Calculated properties

crystal & space group & theory & remark & longitudinal speed of sound [km/s] & transverse sound velocity [km/s] & average elastic wave velocity v_m [km/s] & Θ_D [K] & minimum lattice thermal conductivity κ_min [W/m-K] \\
\hline
La2Zn4Ga3Si & #115 & DFT (r2SCAN) & metallic, and in good metals electrons carry most of the heat & 4.47 & 2.44 & 2.72 & 302 & 0.72 \\